crystal  symmetry  theory  result
trigonal In3AlN4  P3m1  LDA  unit cell volume 111.9 Å³; number of formula units Z 1
tetragonal RbYCdN2  P-4m2  PET-MAD-S 1.6 (machine-learned potential)  unit cell volume 118.6 Å³; number of formula units Z 1; volume per atom 23.71 Å³
CsCl-type RbI  -  LDA  unit cell volume (Z = 1) 76.68 Å³
orthorhombic RhVS4  C222_1  r2SCAN+rVV10  unit cell volume (48 atoms) 857.8 Å³
triclinic CuScTi9N9  P-1  r2SCAN  unit cell volume 202.6 Å³; number of atoms in the cell 20
tetragonal Cd3SnTe4  I-42m  r2SCAN  unit cell volume 606.8 Å³; number of formula units Z 2
trigonal YLuO3  P3m1  PBE  unit cell volume (Z = 1) 66.85 Å³; volume per atom 13.37 Å³
cubic Cs2SnI6  Fm-3m  PBEsol  unit cell volume 1540 Å³; number of formula units Z 4; volume per atom 42.79 Å³
tetragonal Mn2Fe4SiGe  P4/mmm  SevenNet-0 (machine-learned potential)  unit cell volume (8 atoms) 90.09 Å³
monoclinic TiVO4  C2/m  r2SCAN+U+rVV10  unit cell volume (Z = 4) 279.8 Å³
monoclinic Hf2Zr3Ti3N8  P2/m  vdW-DF-cx  unit cell volume 175.3 Å³; number of atoms in the cell 16
orthorhombic Ba2BeSi3  Imm2  r2SCAN+rVV10  unit cell volume 291.6 Å³; number of formula units Z 2; volume per atom 24.30 Å³
orthorhombic Al2Cl3F3  Fmmm  PBEsol  unit cell volume 552.5 Å³; number of atoms in the cell 32; volume per atom 17.27 Å³
orthorhombic CaFe2C2  Fddd  r2SCAN  unit cell volume 439.2 Å³; number of formula units Z 8; volume per atom 10.98 Å³
K2PtH4  I4/mmm  HSE06  unit cell volume (14 atoms) 260.8 Å³
trigonal ScZr2Po6  P-31m  r2SCAN+rVV10  unit cell volume (9 atoms) 297.5 Å³
monoclinic Cu4Li3  C2/m  PBEsol  unit cell volume (14 atoms) 167.6 Å³; volume per atom 11.97 Å³
monoclinic Co3Sn3As4  P2_1/c  r2SCAN+rVV10  unit cell volume (40 atoms) 714.4 Å³
hexagonal YPtP  P-6m2  WC  unit cell volume 56.15 Å³; number of atoms in the cell 3
orthorhombic AlB7N8  Cmm2  GFN1-xTB (tight binding)  unit cell volume (Z = 2) 326.7 Å³
zinc-blende GaAs  F-43m  r2SCAN  unit cell volume (8 atoms) 182.0 Å³
orthorhombic ScZrRuCu  Imm2  HSE12s  unit cell volume 136.2 Å³; number of atoms in the cell 8
trigonal RbKZn2P2  P-3m1  HSE06  unit cell volume 153.8 Å³; number of atoms in the cell 6
orthorhombic TiCrSi2  Immm  r2SCAN  unit cell volume 647.5 Å³; number of formula units Z 12